First-principles data

Crystal, Symmetry, Functional, Result
Zr6C2B, "P-31m, trigonal", HSE12s, cell volume V (Z = 1) 160.5 Å³
TiCo2Al, "P4/mmm, tetragonal", SevenNet-l3i5 (machine-learned potential), cell volume V (4 atoms) 49.85 Å³
In4N2PAs, I-4, r²SCAN, cell volume V 328.9 Å³; number of atoms in the cell 16; volume per atom 20.55 Å³
BaSrHfNbO6, F-43m, GGA-PBEsol, cell volume V (40 atoms) 546.9 Å³
Pb3ZrTi2O9, "P4mm, tetragonal", SevenNet-l3i5 (machine-learned potential), cell volume V (15 atoms) 217.5 Å³
Co2ZrSb, Fm-3m, r²SCAN, cell volume V 247.8 Å³; number of formula units Z 4; volume per atom 15.49 Å³
Na5H7Se4O18, "P-1, triclinic", r²SCAN, cell volume V (Z = 1) 399.5 Å³
ScAgO2, "P63/mmc, hexagonal", GGA-PBEsol, cell volume V (Z = 2) 108.3 Å³
ZnSiAsSb, "R3m, rhombohedral", GGA-PBE, cell volume V (hexagonal axes) 307.8 Å³; number of formula units Z 3
MoRe7Fe4, "R3m, rhombohedral", r²SCAN, "cell volume V (hexagonal axes, Z = 3) 504.4 Å³"
YZrSb2, C2/m, GGA-PBEsol, cell volume V (8 atoms) 208.8 Å³
NbTiV2Si4, Pmmm, GGA-PBEsol, cell volume V (8 atoms) 109.5 Å³
Ca2TaN3, "C2/m, monoclinic", SevenNet-0 (machine-learned potential), cell volume V (24 atoms) 313.3 Å³
phi-AgIn2, I4/mcm, HSE, cell volume V 272.2 Å³; number of formula units Z 4; volume per atom 22.68 Å³
Al2PAs, "R-3m, rhombohedral", GGA-PBE, cell volume V (hexagonal axes) 212.4 Å³; number of atoms in the cell 12
BiHf2TaO8, P1, r²SCAN, cell volume V 140.2 Å³; number of formula units Z 1
V64SnSi31C32, P-6m2, r²SCAN, cell volume V 1439 Å³; number of formula units Z 1
CaSnS2, "P4/mmm, tetragonal", SCAN0, cell volume V 95.09 Å³; number of formula units Z 1
Rb2ZnCl2Br2, "I4/mmm, tetragonal", optPBE-vdW, cell volume V (Z = 2) 433.5 Å³; volume per atom 30.97 Å³
Ba2SrIn4O9, "R32, rhombohedral", r²SCAN, "cell volume V (hexagonal axes, Z = 3) 728.4 Å³"
La3AuGe2, "Pnma, orthorhombic", r²SCAN, cell volume V (24 atoms) 672.2 Å³
In2GaN3, "Imm2, orthorhombic", PET-OMAD-S (machine-learned potential), cell volume V 168.4 Å³; number of formula units Z 2
RbBBrF3, "Pmn21, orthorhombic", r2SCAN+rVV10, cell volume V (Z = 2) 255.7 Å³
SnZr3SSe7, "P3m1, trigonal", DFT-LDA, cell volume V (12 atoms) 279.6 Å³; volume per atom 23.30 Å³